{"formula": "BaVSi₂O₇", "sg": "I4/m", "xc": "r²SCAN+U", "rate of change of the band gap with pressure [meV/GPa]": 1.2, "theoretical ∂Eg/∂(ln V) [eV]": -0.08, "theoretical slope of the minimum direct gap vs. ln(V/V0) [eV]": 0.05, "d ln M/d ln V": 0.14, "B [GPa]": 65.1}
{"formula": "Sc₄GaS₃", "sg": "P6₃/mmc", "case": "spin-orbit: if heavy", "xc": "anisotropic Eliashberg theory in r²SCAN", "anisotropic Migdal–Eliashberg critical temperature Tc (r²SCAN, SOC-corrected where applicable) [K]": 3.7}
{"formula": "CrAu₈", "sg": "I4/mmm", "case": "substitutional Pt impurity at the Au site (PtAu) (next to 10 Au and 2 Cr), 1 in 24", "xc": "PET-OMat-S (machine-learned potential)", "ΔE_sub [eV]": -0.1}
{"formula": "Mn(C₄H₄N₂)₂(SeCN)₂", "sg": "C2/m", "xc": "r²SCAN+rVV10", "vibrational Helmholtz energy A_vib at 50 K [meV per atom]": 178, "vibrational Helmholtz energy A_vib at 100 K [meV per atom]": 176, "vibrational Helmholtz energy A_vib at 200 K [meV per atom]": 167, "vibrational Helmholtz energy A_vib at 298 K [meV per atom]": 154, "vibrational Helmholtz energy A_vib at 600 K [meV per atom]": 91, "vibrational Helmholtz energy A_vib at 1000 K [meV per atom]": -33}
{"formula": "Ag₂Te₂S", "sg": "C2/m", "xc": "r²SCAN+rVV10", "modulus of elasticity in shear [GPa]": 8, "tensile modulus [GPa]": 23}
{"formula": "Ni₂CuZn₄", "sg": "I4/mmm", "xc": "r2SCAN meta-GGA", "Ni 3d PDOS at EF (states/eV/Ni atom)": 0.46, "Cu 3d PDOS at EF (states/eV/Cu atom)": 0.066, "Zn 3d PDOS at EF (states/eV/Zn atom)": 0.008}
{"formula": "Sr₂Au₂In", "sg": "P4/mbm", "xc": "r2SCAN meta-GGA", "average atomic basin volume of strontium from Bader analysis [Å^3]": 19.3, "average atomic basin volume of gold from Bader analysis [Å^3]": 32.7, "average atomic basin volume of indium from Bader analysis [Å^3]": 35.0}
{"formula": "NiSnSe₄", "sg": "C2/m", "xc": "r²SCAN+rVV10", "monolayer thickness between outermost atomic centers [angstrom]": 2.99, "stacking period per layer in the parent crystal [angstrom]": 5.60, "distance of closest approach between atoms of different layers [angstrom]": 3.48}
{"formula": "K3La2PmTe6", "sg": "C2/m", "xc": "r²SCAN+rVV10", "b-axis hole mass mh,b [mₑ]": 0.54, "mh* along a [mₑ]": 0.54, "out-of-plane hole effective mass (⊥ ab) [mₑ]": 2.3}
{"formula": "Rh₂TeO₆", "sg": "P4₂/mnm", "xc": "r2SCAN meta-GGA", "axial strain εa (%) at a volume strain of 1%": 0.39, "percent change in lattice parameter c per 1% change in volume": 0.21}
{"formula": "CoGeAs₂", "sg": "Cmce", "xc": "r2SCAN meta-GGA", "net magnetization [μB/atom]": 0.0}
{"formula": "In₄GeSb₂Se", "sg": "I-42m", "xc": "DFT (PBEsol)", "elastic constant C44 [GPa]": 26.04, "isotropic Poisson ratio (VRH)": 0.304, "longitudinal acoustic velocity (polycrystalline average) [km s⁻¹]": 3.563, "polycrystalline transverse sound velocity [km s⁻¹]": 1.892, "θD from elastic constants [K]": 198.3}
{"formula": "film of Ni₂Si on InGaAs₂(001)", "xc": "r²SCAN with HSE06 band edges", "remark": "this method failed a lab check: a barrier's change between two contacts on one III–V crystal; this method failed a lab check: a barrier's change between two nitrides or other such compounds on Si or Ge", "n-SBH [eV]": -0.04, "p-SBH [eV]": 0.56}
{"formula": "Ti₃PdO", "sg": "Pm-3m", "xc": "r2SCAN meta-GGA", "net magnetization [μB/atom]": 0.2}
{"formula": "Ca₅Au₂Ge", "sg": "I4/mcm", "xc": "r2SCAN meta-GGA", "ρλ figure of merit along the worst transport axis [×10⁻¹⁶ Ω m²]": 50.4}
{"formula": "V₂Cr₂C₃", "sg": "Cmcm", "case": "(001) face", "xc": "r2SCAN meta-GGA", "specific surface energy [J/m2]": 2.3}